First-principles data

According to Slack's formula on r2SCAN's elastic constants, PbTeO3 (#76) has a phonon thermal conductivity at T = 300 K (Slack model) of 1.2 W/mK.